Task: estimate the r2SCAN result for ruthenium-99 Mössbauer spectra of As8 Co1 Ru3 (P2/m, #10).
Answer: average isomer shift relative to Ru metal -0.41 mm/s

Task: estimate the r2SCAN result for ruthenium-99 Mössbauer spectra of Ag1 Ru4 Y5 (P4/mmm, #123).
Answer: average isomer shift relative to Ru metal -0.16 mm/s